LiYAlB6 (Pmma), spin-orbit: if heavy | phonons alone in r2SCAN, at 300 K | intrinsic (phonon-limited) resistivity ρ at 300 K: 10.75 μΩ-cm | r2SCAN electron mean free path at 300 K, including any spin-orbit correction: 22.1 nm